DFT results

formula; symmetry; functional; remark; total magnetic moment per formula unit [μB]
ZrHf14FeO32; P1; r2SCAN0; the magnetic order is undecided; 4.00
Fe5As; Cmmm; HSE12s; -; 14.56
Y5Se7; C2/m; r2SCAN; -; 0.00
FeCoGa; I4mm; BEEF-vdW; other calculations of this phase find no net moment; 3.48
rutile TiO2; P42/mnm; r2SCAN+U; -; 0.00
YGa2; P6/mmm; r2SCAN+rVV10; -; 0.00
PbPt24Ni6Ho; P4/mmm; r2SCAN; "4f moments left out; the magnetic order is undecided"; 7.46
Cs4Sc4SbP7S28; P1; HSEsol; -; 0.00